[r2SCAN meta-GGA] MgCu4Sb (space group F-43m), 121Sb Mössbauer spectrum: Sb isomer shift δ (vs. InSb) = -1.16 mm/s, nuclear quadrupole coupling constant of antimony = 0.00 mm/s
[r²SCAN+rVV10] (10-12)-oriented ordered Cd0.5Zn0.5Se surface (space group P3m1), half a plane of Zn termination above Se, from the bulk band edges: surface ionization potential = 6.10 eV